* VP4 (vanadium tetraphosphide) (space group C2/m): PET-OMat-S (machine-learned potential) shear modulus (Hill average) 78.54 GPa, Young's modulus (Hill average) 187.9 GPa, Poisson's ratio (Hill average) 0.196, longitudinal speed of sound in a polycrystal 7.508 km/s, transverse speed of sound in a polycrystal 4.616 km/s, elastic Debye temperature 605.0 K
* Ga2ZnRu3 (space group P4/mmm): PET-OMat-S (machine-learned potential) shear modulus (Hill average) 76.31 GPa, Young's modulus (Hill average) 201.7 GPa, elastic constant C11 252.8 GPa, elastic constant C12 159.9 GPa, elastic constant C13 155.5 GPa, elastic constant C33 245.9 GPa